First-principles data

Ca2PtZn6 (space group P-3m1), (0001) surface, ending in 3 Zn over Ca by DFT-r2SCAN -> work function 4.3 eV